1. Zr₃Ni₄Si₄ (Immm): SG4 cell volume (22 atoms) 307.2 Å³, volume per atom 13.97 Å³
2. Sr₂Pt₄GeSb₃ (P4̄m2): SevenNet-l3i5 (machine-learned potential) cell volume (Z = 1) 232.4 Å³
3. Ag2S (Fm-3m): r²SCAN cell volume (12 atoms) 237.3 Å³
4. Te-I: PET-OMAD-S (machine-learned potential) cell volume 95.56 Å³, number of atoms in the cell 3
5. BaSrCrTaO₆ (F4̄3m): r²SCAN (remark: not the ground state) cell volume (40 atoms) 507.3 Å³, volume per atom 12.68 Å³
6. In3GaTeSe3 (P3m1): PBE+D3 cell volume 241.5 Å³, number of formula units Z 1, volume per atom 30.19 Å³
7. K₂PdO₃ (P6₃/mcm): r²SCAN cell volume 175.1 Å³, number of formula units Z 2
8. CsRbZrF₆ (P3m1): PW91 cell volume 168.3 Å³, number of atoms in the cell 9
9. Si3GeO8 (P3): rigid-ion Morse (force field) cell volume 211.3 Å³, number of atoms in the cell 12
10. AgCu2Al3 (P2/m): PET-OMat-S (machine-learned potential) cell volume (Z = 1) 87.82 Å³
11. GeO (P4/nmm): rev-vdW-DF2 cell volume (Z = 2) 57.04 Å³
12. LaHCl (R3̄m): r2SCAN+rVV10 cell volume (hexagonal axes) 400.1 Å³, number of formula units Z 6